Calculated properties

tetragonal RhPd12Cu3 [P4/mmm] by r2SCAN -> Rh magnetic moment 1.23 μB
melt-quenched amorphous Al20.2Hf16.5O63.3 by r2SCAN+rVV10 (remark: a learned potential made the glass) -> harmonic phonon specific heat at 500 K 0.477 J g⁻¹ K⁻¹, harmonic phonon specific heat at 600 K 0.498 J g⁻¹ K⁻¹
Hf4NbMoC6 [C2/m] by SOGGA11 -> near-Fermi-level density of states (DOS, window half-width ≈ 0.4 eV) 0.262 states/eV per atom
orthorhombic Nb3MoRu [Cmcm] by r2SCAN+rVV10 -> compression modulus 232 GPa